Calculated properties

Task: estimate the r²SCAN+U, at the ground state's structure result for orthorhombic Sr3PO4N (Fmm2).
Answer: estimated energy gap from the Eu²⁺ 5d level to the bottom of the conduction band 0.79 eV

Q: What does r²SCAN+U, at the ground state's structure give for Sr2Lu6O11 (P1)?
A: The estimated energy gap from the Eu²⁺ 5d level to the bottom of the conduction band is 0.64 eV.

Task: estimate the r²SCAN+U, at the ground state's structure result for triclinic Ba3Si4B4O17 (P1).
Answer: estimated energy gap from the Eu²⁺ 5d level to the bottom of the conduction band 0.68 eV